First-principles data

Within HSE06 with spin-orbit coupling where it matters, averaged at 300 K, over all directions, Cd2SeS (Pna21) (carriers: holes) is found to have an avg. m_h* at the HSE06 level of 1.02 m_0.